Ba3Sc2Sb4 (C2/m, no. 12) | r2SCAN+rVV10 | distance to the next valence band 0.71 eV
LaWO4Br (C2/m, no. 12) | r2SCAN | distance to the next valence band 0.44 eV
Li7B18Cl (Amm2) | r2SCAN | distance to the next valence band 0.00 eV
C18H54B2P2Si4 (P-1, no. 2) | r2SCAN+rVV10 | distance to the next valence band 0.14 eV
YSbF8 (P21/m) | r2SCAN | distance to the next valence band 0.00 eV
YAlO3 (Cmcm, no. 63) | r2SCAN | distance to the next valence band 0.12 eV
CaTiSi2O7 (C2, no. 5) | r2SCAN | distance to the next valence band 0.29 eV
Er2WO6 (P2/c, no. 13) | r2SCAN | distance to the next valence band 0.00 eV
Cs2GeI2Cl4 (I4/mmm, no. 139) | r2SCAN+rVV10 | distance to the next valence band 0.00 eV
BaPdSc2Se4 (Cmcm, no. 63) | r2SCAN | distance to the next valence band 0.05 eV
C11H12N2O2 (P-1) | r2SCAN+rVV10 | distance to the next valence band 0.06 eV